Simulation summary

Compound & Space group & Case & Method & Remark & Result \\
\hline
AuCrSnSe$_3$ & Cmcm & for T = 300 K & r²SCAN & metallic, and in good metals electrons carry most of the heat; the lattice part leaves out scattering by electrons, so may be too high & lattice thermal conductivity 2.0 W/(m K); isotopically pure lattice thermal conductivity 2.0 W/(m K); lattice thermal conductivity in 100 nm grains 1.3 W/(m K); lattice thermal diffusivity 1.2 mm²/s; isochoric heat capacity 1.71 MJ/(m³ K); heat capacity weighted anharmonic linewidth percent of frequency 2.7 \\
Ba4Fe2S4I5 & I4/m & at 600 K & r²SCAN+rVV10 & - & lattice thermal conductivity (a) 0.46 W/(m K); lattice thermal conductivity (b) 0.46 W/(m K); lattice thermal conductivity (c) 0.62 W/(m K) \\
CaNdInBr$_6$ & P$\bar{3}$1c & - & r²SCAN+rVV10 & 4f levels left out & computed least direct gap 3.26 eV \\
ZrS3 & Cmcm & (130) surface, ending in S over S and ZrS, from the bulk band edges & r²SCAN+rVV10 & - & surface electron affinity 4.69 eV \\
Pd(111) on TiSi(001) (FeB structure) & - & - & r²SCAN+rVV10 & this method failed its lab check & work of separation 4.31 J/m²; work of adhesion (at most twice the metal's surface energy) 3.78 J/m²; contact angle 0 degrees \\
ZnPo & P63mc & - & r²SCAN+rVV10 shifted to the HSE06 gap & - & computed onset above band gap 0.09 eV; onset of direct absorption at 10 per μm 2.46 eV; direct absorption at 589 nm 7.5 per μm; efficiency of an ideal solar cell 0.5 μm thick by direct absorption 15.4 % \\
Co$_5$Pt$_4$ & I4/mmm & - & r²SCAN & - & mean Bader basin volume (Co) 10.1 Å³; mean Bader basin volume (Pt) 16.7 Å³ \\
ScGe3N5 & P63/m & - & r²SCAN & - & magnetic moment 0.00 μB/atom \\
ordered GaSe$_{0.5}$S$_{0.5}$ & R3m & - & r²SCAN+rVV10 & - & electron effective mass 0.40 m_e \\
corundum-type In$_2$O$_3$ & - & carbon substitutional on oxygen & r²SCAN with HSE06 band edges & further charges may be stable & zero phonon line (hole capture at charge +3) 1.96 eV; relaxation energy (hole capture at charge +3) 0.98 eV; mean phonon energy (hole capture at charge +3) 85 meV; lower bound on the Huang Rhys factor (hole capture at charge +3) 11.6 \\
Ca$_3$Ag$_2$Ga$_9$ & Immm & - & r²SCAN & - & elastic constant (C44) 51.1 GPa; elastic constant (C55) 36.4 GPa; elastic constant (C66) 55.2 GPa \\
Be2Br3Cl & Cm & - & r²SCAN+rVV10 & - & energy above hull 7 meV/atom; cohesive energy 3.53 eV/atom; density 3.21 g/cm³ \\
Li$_2$Cu$_2$HfS$_4$ & C2/m & - & r²SCAN & - & field gradient Vzz (Li) 0.119 ×10²¹ V/m²; field gradient's asymmetry (Li) 0.12; quadrupole coupling size (Li) 0.115 MHz; highest NQR line (Li) 0.058 MHz; field gradient Vzz (Cu) 0.86 ×10²¹ V/m²; field gradient's asymmetry (Cu) 0.99 \\
Ca$_6$NbO$_8$ & Fm$\bar{3}$m & - & r²SCAN & - & rms displacement along one axis at 0 K (Ca) 0.046 Å; rms displacement along one axis at 0 K (Nb) 0.032 Å; rms displacement along one axis at 0 K (O) 0.057 Å \\
(11$\bar{2}$1)-oriented SmZnTl surface & P6$_3$/mmc & top layer Sm, then ZnTl & r²SCAN & - & work function 3.56 eV \\
ZrSn$_2$PtS$_8$ & P3m1 & - & DD-PBE0 & - & computed band gap 1.22 eV \\
Bi$_2$MoO$_6$ & Aea2 & arsenic substitutional on bismuth & the study of a defect in HSE06 (with r²SCAN's lattice and size correction) & - & defect's donor level by HSE06, below the conduction-band bottom 1.88 eV; defect's acceptor level by HSE06, above the valence-band top 3.02 eV; defect's deepest level by HSE06, from the nearer band edge 1.51 eV \\
Ba3La7Cr7Ti3O30 & P1 & - & r²SCAN+U & - & elastic constant (C11) 341 GPa; elastic constant (C12) 118 GPa; elastic constant (C13) 118 GPa; elastic constant (C22) 326 GPa; elastic constant (C23) 101 GPa; elastic constant (C33) 331 GPa \\
CdAuO$_2$ & P$\bar{1}$ & - & HSE & - & computed least direct gap 2.55 eV; computed band gap with spin-orbit coupling 2.23 eV; density 9.76 g/cm³; energy above competing phases 39 meV/atom \\
TaWTe$_4$ & Cm & - & r²SCAN+rVV10 & - & bulk modulus 48 GPa \\
TaNb12Ir3 & Pmmm & - & r²SCAN & - & absorption of a small sphere in water (400 to 700 nm) 9.6 μm²/μm³; absorption of a small sphere in water (700 to 1350 nm) 2.9 μm²/μm³ \\
HfTaAg & P4/nmm & - & r²SCAN & - & states at Fermi level with spin-orbit coupling 0.81 per eV per atom \\
Zr8Sn & I4/mmm & (100) surface, ending in half a plane of Zr2Sn over 3 Zr & r²SCAN & - & surface energy 1.75 J/m2 \\
LiGd$_2$AsS$_2$ & Immm & - & r²SCAN & - & nearest neighbours (Li–As) 2.76 Å; nearest neighbours (Gd–S) 2.77 Å \\